| formula | symmetry | system | functional | remark | result |
|---|---|---|---|---|---|
| NiMo2W | R-3m, rhombohedral | - | vdW-DF-cx | doubtful: it includes the strain energy of another functional's geometry | E_f 0.32 eV/atom |
| PtSn4-type Sn4Ir | - | - | r2SCAN | - | ε2^inter(0.5 eV) 40; ε2^inter(0.75 eV) 48; ε2^inter(1 eV) 36; ε2^inter(1.25 eV) 30; ε2^inter(1.5 eV) 32; ε2^inter(2 eV) 27 |
| NbRhIrZn | I-4m2 | - | r2SCAN | - | plasma energy 5.14 eV; square root of the mean-square Fermi velocity 6.84 ×10⁵ m/s; resistivity–mean free path product (ρλ) 13.1 ×10⁻¹⁶ Ω m²; minimum plasma frequency 3.08 eV; plasma frequency along the direction where it is highest 7.76 eV; resistivity–mean free path product along the best axis 5.72 ×10⁻¹⁶ Ω m² |
| TiAlO3 | R-3 | +0.5% biaxial strain in the (0001) plane | r2SCAN | - | mean density of states in a window of roughly ±0.2 eV centred on EF 0.393 states/eV per atom; spin polarisation in the vicinity of the Fermi level 100 %; largest local magnetic moment (spin contribution) 0.858 μ_B; strain energy 0.600 meV per atom; half-trace of the in-plane stress tensor (compression negative) 2.243 GPa |
| Ga3BNSb3 | Cm, monoclinic | - | LDA | - | mean density of states in a window of roughly ±0.2 eV centred on EF 0.250 states/eV per atom |
| Al3LaO6 | C2/c, monoclinic | - | r2SCAN | - | energy offset between the first and second valence bands 0.06 eV |
| SnZnNa2Ge4 | Cc, monoclinic | - | r2SCAN | - | E_f -0.12 eV/atom |
| KScMo2O8 | P-3m1 | - | r2SCAN | - | conduction-band effective mass 1.40 m0 |
| Sc2P | P4/nmm, tetragonal | - | r2SCAN | - | cell volume per atom 18.6 A^3/atom |
| Sr2MnHfO6 | Fm-3m | - | r²SCAN+U | - | valence-band separation Ev1 − Ev2 within the VBM spin channel 0.00 eV |
| AgAlSeS | I212121 | - | r2SCAN | - | average frequency weighted by the Ag partial VDOS 68 cm⁻¹; average frequency weighted by the Al partial VDOS 318 cm⁻¹; average frequency weighted by the Se partial VDOS 153 cm⁻¹; average frequency weighted by the S partial VDOS 257 cm⁻¹ |
| Ga2PtPdBa | I-4m2, tetragonal | - | r2SCAN | - | number of 4s electrons per gallium atom in filled states 1.4; DOS-weighted average of E − EF over occupied Ga 4s states -6.38 eV; number of 4p electrons per gallium atom in filled states 2.3; DOS-weighted average of E − EF over occupied Ga 4p states -2.78 eV |
| orthorhombic FeYO3 | - | - | r²SCAN+U | - | highest phonon frequency ω_max 651 cm⁻¹; mean phonon frequency 335 cm⁻¹; Debye temperature from the first moment of the phonon density of states 643 K; widest gap in the phonon density of states 40 cm⁻¹; zero-point energy 62.4 meV per atom; constant-volume specific heat capacity at 298 K 0.512 J/g·K |
| MgInH5 | Immm | - | SevenNet-l3i5 (machine-learned potential) | - | cell volume per atom 12.6 A^3/atom |
| PuO2H2Cl | P21/m, monoclinic | - | r2SCAN | - | m*_DOS (electrons) 6.4 m0; effective density of states in the conduction band at 300 K 4.1e+20 cm^-3; energy of the next same-spin conduction band above the lowest conduction band 0.10 eV; hole density-of-states effective mass 26 m0; NV (300 K) 3.3e+21 cm^-3; valence-band separation Ev1 − Ev2 within the VBM spin channel 0.00 eV |
| AlInPd4La2 | P-3m1, trigonal | - | r2SCAN | - | bulk modulus B0 88 GPa |
| NiPdZn10 | Imm2 | +2.25% uniaxial strain along [010], other dimensions held | HSE06 | - | mean density of states in a window of roughly ±0.4 eV centred on EF 0.243 states/eV per atom; strain energy 3.862 meV per atom; uniaxial stress (tension positive) 3.813 GPa |
| SiO2 (001) (I-42d)/CdZnTe2 (100) [zincblende (110)] interface | - | - | r²SCAN+rVV10 | - | shortest film–substrate distance 1.80 Å |
| LuNi5 | P6/mmm | - | PBEsol | - | mean density of states in a window of roughly ±0.2 eV centred on EF 1.081 states/eV per atom; spin polarisation in the vicinity of the Fermi level -17.81 %; largest local magnetic moment (spin contribution) 0.332 μ_B |
| aluminate sodalite Al6Cd4O12Te | - | - | r2SCAN | - | longitudinal piezoelectric e constant maximised over direction 0.25 C m⁻²; maximum longitudinal piezoelectric strain coefficient 3.0 pC/N; maximum shear piezoelectric response d_shear 5.2 pC/N; magnitude of the hydrostatic piezoelectric coefficient dh 0.0 pC/N; effective g33 along the optimum direction 47.2 mV m/N; maximum thickness-mode electromechanical coupling coefficient k_t² 0.6 % |
| V2SrO6 | P-31m, trigonal | - | r2SCAN | has imaginary modes; without LO-TO splitting | highest Γ-point phonon frequency 750 cm⁻¹ |
| V2Mg3Si4O14 | C2/c, monoclinic | - | HSE06 | - | magnitude of the largest V magnetic moment within atomic spheres 1.50 μ_B |
| SnZnSbAs | R3m, rhombohedral | conduction-band electrons | HSE06 + SOC | - | Seebeck coefficient at 600 K and a carrier concentration of 1e+18 cm⁻³ -184 μV K⁻¹; Seebeck coefficient at 600 K and a carrier concentration of 1e+19 cm⁻³ -279 μV K⁻¹; Seebeck coefficient at 600 K and a carrier concentration of 1e+20 cm⁻³ -124 μV K⁻¹ |
| SrIrSn2Ge | I4mm | - | r2SCAN | - | reflectance at 450 nm 53 %; reflectance at 550 nm 50 %; reflectance at 633 nm 56 %; reflectance at 650 nm 56 % |
| Li5AlO4 | Pbca | Mg on Li's site, site 8c at 0.17 0.62 0.61, in the growth that favours it most | r²SCAN with HSE06 band edges | - | E_form (EF at midgap) -0.27 eV |
| NbTa3Mg4N8 | R-3m, rhombohedral | - | r2SCAN | - | abs. cross section per particle volume (small sphere in water, 400–700 nm) 20 μm²/μm³; abs. cross section per particle volume (small sphere in water, 700–1350 nm) 7.3 μm²/μm³ |
| AgVF5 | C2/c | - | r²SCAN+U | - | average Bader volume of Ag 19.9 Å³; average Bader volume of V 6.6 Å³; average Bader volume of F 14.9 Å³ |
| Bi2AgLiS4 | P2/m, monoclinic | V_S, site 2m at 0.24 0 0.75, in the growth that favours it most | r²SCAN with HSE06 band edges | further charges may be stable | E_form (EF at midgap) 1.28 eV |
| Ag3PO4 | I-42m, tetragonal | holes | HSE06 + SOC | - | Seebeck coefficient at 300 K and a carrier concentration of 1e+18 cm⁻³ 653 μV K⁻¹; Seebeck coefficient at 300 K and a carrier concentration of 1e+19 cm⁻³ 456 μV K⁻¹; Seebeck coefficient at 300 K and a carrier concentration of 1e+20 cm⁻³ 266 μV K⁻¹; Seebeck coefficient at 300 K and a carrier concentration of 1e+21 cm⁻³ 108 μV K⁻¹ |
| SnGa2O4 | Ama2, orthorhombic | - | r2SCAN | signs depend on the cell's orientation | ionic contribution to the Pockels coefficient r51 7.18 pm/V; ionic contribution to the Pockels coefficient r42 2.48 pm/V; ionic contribution to the Pockels coefficient r33 1.03 pm/V; ionic contribution to the Pockels coefficient r13 1.69 pm/V; ionic contribution to the Pockels coefficient r23 1.56 pm/V |
| PtNiLa3 | P21/m, monoclinic | - | r2SCAN | - | G 14.5 GPa; elastic modulus 38.9 GPa; transverse contraction ratio 0.35; ρ 8.22 g/cm³; bulk modulus 38.1 GPa; universal anisotropy factor AU 1.3 |
| VSc2PO8 | I-4m2, tetragonal | 1 + 1 superlattice | OFR2 | doubtful: it includes the strain energy of another functional's geometry | E_f -2.97 eV/atom |